Calculations on orthorhombic Ge$_3$N$_5$Y (Pna2$_1$) with r2SCAN meta-GGA yield a net moment of 0.00 μB/formula unit.
With r²SCAN+rVV10, we obtain for orthorhombic Ce$_2$CsCuTe$_4$ (Cmcm) a net moment of 0.00 μB/formula unit.
With DFT (PBEsol), we obtain for monoclinic InLi$_2$MnSe$_4$ (P2/m) (remark: another spin order may be lower) a net moment of 3.91 μB/formula unit.
With r2SCAN meta-GGA, we obtain for orthorhombic Ga$_3$Ir$_2$Y (Cmmm) a net moment of 0.00 μB/formula unit.
With r²SCAN+rVV10, we obtain for trigonal AsITe (P$\bar{3}$m1) a net moment of 0.00 μB/formula unit.
Calculations on monoclinic AuPd$_6$Tc (C2/m) with DFT (PBEsol) yield a net moment of 0.00 μB/formula unit.
Calculations on tetragonal Co$_3$Fe$_3$Pt (I4mm) with DFT (PBEsol) (remark: doubtful: the cells may differ in a second way, such as a distortion that only some of them made, so their differences needn't come from the stated change; another spin order may be lower) yield a net moment of 13.54 μB/formula unit.
With r2SCAN meta-GGA, we obtain for hexagonal Ir$_5$SiTa$_2$ (P$\bar{6}$2m) a net moment of 0.00 μB/formula unit.
Calculations on orthorhombic B$_2$BeOs$_2$Re$_4$ (Pbcn) with r2SCAN meta-GGA yield a net moment of 0.00 μB/formula unit.
With HSE06 hybrid DFT, we obtain for trigonal MgMn$_5$Te$_6$ (P3m1) (remark: another spin order may be lower) a net moment of 25.00 μB/formula unit.
With DFT (PBEsol), we obtain for hexagonal Sb$_5$TiU$_3$ (P6$_3$/mcm) a net moment of 7.72 μB/formula unit.
With SOGGA, we obtain for trigonal CoCu$_3$Ni$_4$ (P3m1) (remark: another spin order may be lower) a net moment of 3.68 μB/formula unit.